Calculated properties

Within DFT (PBEsol), RhAsTe (P2₁3) is found to have a cell volume V (12 atoms) of 232.6 Å³ and a volume per atom of 19.39 Å³.
Within DFT-LDA, tantalum phosphide (TaP) (Fm-3m) is found to have a cell volume V of 123.6 Å³ and a number of formula units Z of 4.
CsNbSeBr₄ (C2) was studied in r2SCAN meta-GGA, where its cell volume V (14 atoms) equals 499.4 Å³.
Within r2SCAN meta-GGA, MgHf₂N₂ (R-3m) is found to have a cell volume V (hexagonal axes) of 410.1 Å³ and a number of formula units Z of 6.
Al₂B₃N₄P (Cm) was studied in PET-OMAD-S (machine-learned potential), where its cell volume V (20 atoms) equals 174.1 Å³.
Within r2SCAN meta-GGA, Co₆Pd₂C (P4/mmm) is found to have a cell volume V (Z = 1) of 105.8 Å³.
ScAsS (P4/nmm) was studied in r2SCAN meta-GGA, where its cell volume V equals 108.6 Å³ and its number of atoms in the cell equals 6.
Within r2SCAN meta-GGA, Zn₂LaAuTe₄ (P2/m) (remark: doubtful: the cell's symmetry or starting geometry may have kept it from a lower structure) is found to have a cell volume V (Z = 1) of 223.4 Å³.
CaLaPd₅Sb₂ (P4/mmm) was studied in r2SCAN meta-GGA, where its cell volume V equals 186.2 Å³, its number of atoms in the cell equals 9 and its volume per atom equals 20.69 Å³.
TaTiSi (I4/mmm) was studied in r2SCAN-L, where its cell volume V (12 atoms) equals 187.1 Å³.
Within PET-OMat-S (machine-learned potential), MgYNi₂Si₂ (P-3m1) is found to have a cell volume V of 94.59 Å³ and a number of formula units Z of 1.
AlGa₄PAs₄ (R3m) was studied in DFT (PBEsol), where its cell volume V (hexagonal axes) equals 665.9 Å³, its number of atoms in the cell equals 30 and its volume per atom equals 22.20 Å³.
Within vdW-DF2, magnesium hexafluoroantimonate (MgSb₂F₁₂) (P-1) is found to have a cell volume V of 207.1 Å³ and a number of atoms in the cell of 15.
YSc₄InN₆ (C2) was studied in DFT (PBE), where its cell volume V equals 295.2 Å³ and its number of atoms in the cell equals 24.
Within r2SCAN+rVV10, AgCuMgSiTe₄ (I-4) is found to have a cell volume V (16 atoms) of 464.0 Å³ and a volume per atom of 29.00 Å³.
pyrite-type palladium diselenide was studied in MACE-MPA-0 (machine-learned potential), where its cell volume V (Z = 4) equals 245.2 Å³.
V₂Al (I4/mmm) was studied in MS-PBEl, where its cell volume V equals 85.27 Å³, its number of formula units Z equals 2 and its volume per atom equals 14.21 Å³.
B2NAs (P3m1) was studied in MACE-MPA-0 (machine-learned potential), where its cell volume V (Z = 1) equals 40.29 Å³.
In3Al2N5 (I-4m2) was studied in DFT-LDA, where its cell volume V equals 260.8 Å³ and its number of formula units Z equals 2.
KSrCO3F (P-6m2) was studied in DFT (PBEsol), where its cell volume V (Z = 1) equals 110.8 Å³.
V₂Pt₃ (I4/mmm) was studied in PET-OMat-S (machine-learned potential), where its cell volume V equals 145.4 Å³ and its number of formula units Z equals 2.
TaNb₃Ru₂ (Amm2) was studied in r2SCAN+D3(BJ)-ATM+SOC, where its cell volume V equals 196.8 Å³ and its number of formula units Z equals 2.
Within PBE+D3, Ge3Si3N8 (R3) is found to have a cell volume V (hexagonal axes) of 446.3 Å³ and a number of atoms in the cell of 42.
Pd₂BiSn (P-6m2) was studied in LAK, where its cell volume V (4 atoms) equals 92.98 Å³ and its volume per atom equals 23.24 Å³.
Within r2SCAN meta-GGA, Mg₂AgAu₂ (C2/m) is found to have a cell volume V (Z = 2) of 175.0 Å³.
KGeBi (R3m) was studied in DFT (PBEsol), where its cell volume V (hexagonal axes, Z = 3) equals 301.3 Å³.
Ce₅SmN₆ (C2/m) was studied in r2SCAN meta-GGA, where its cell volume V (Z = 2) equals 391.4 Å³ and its volume per atom equals 16.31 Å³.
indium(III) telluride (In₂Te₃) (Imm2) was studied in HSE06 hybrid DFT, where its cell volume V equals 373.6 Å³ and its number of formula units Z equals 2.
Sn4SiGe5 (Imm2) was studied in rev-vdW-DF2, where its cell volume V (20 atoms) equals 562.9 Å³.
Within HSE06 hybrid DFT, Y₃AlN₄ (Pm-3m) is found to have a cell volume V of 106.7 Å³, a number of formula units Z of 1 and a volume per atom of 13.34 Å³.
Within SevenNet-0 (machine-learned potential), Ta₂PtAl₃ (P3m1) (remark: doubtful: it relaxed to a cell whose proportions differ from the given one's by over 8%) is found to have a cell volume V of 102.2 Å³ and a number of formula units Z of 1.
Within SevenNet-0 (machine-learned potential), Zn₃SeTe₂ (Imm2) is found to have a cell volume V of 330.2 Å³ and a number of atoms in the cell of 12.